First-principles data

According to r2SCAN+D4, perovskite KCuF3 (space group No. 140) (remark: in its own antiferromagnetic order) has a magnetic moment of 0.00 μB/atom. According to r2SCAN, GaP3O9 (space group No. 14) has a vibrational free energy (50 K) of 102 meV/atom, a vibrational free energy (100 K) of 100 meV/atom, a vibrational free energy (200 K) of 94 meV/atom, a vibrational free energy (298 K) of 82 meV/atom, a vibrational free energy (600 K) of 14 meV/atom and a vibrational free energy (1000 K) of -125 meV/atom. According to r2SCAN + SOC, Li2ZrSe2S (space group Immm) has a valence spin splitting of 0.00 meV, a valence spin splitting coefficient α of 0.00 eV Å, a conduction spin splitting of 0.00 meV and a conduction spin splitting coefficient α of 0.00 eV Å. According to r2SCAN with HSE06 band edges, Nb on Hf's site in Hf3GeO8 (space group P-43m) has an emission width at 300 K (hole capture at charge 0) of 0.58 eV. At the LAK level, BaSb2O6 (space group No. 55) (remark: doubtful: it includes the strain energy of another functional's geometry) shows a formation energy of -2.14 eV/atom. According to r2SCAN, La3Co2Ga2N3 (space group No. 139) has a quadrupole coupling size (Ga) of 3.18 MHz and a highest NQR line (Ga) of 1.59 MHz. According to PBEsol, Cu2InGaO4 (space group No. 12) has a theoretical smallest direct gap of 0.685 eV. At the r2SCAN level, N on O's site next to interstitial H in monoclinic ZrO2 (space group P21/c) (remark: N_O–H_i(+6) may not be converged; N_O–H_i(+5) may not be converged) shows a transition level above valence band (+6/+5) of -0.02 eV.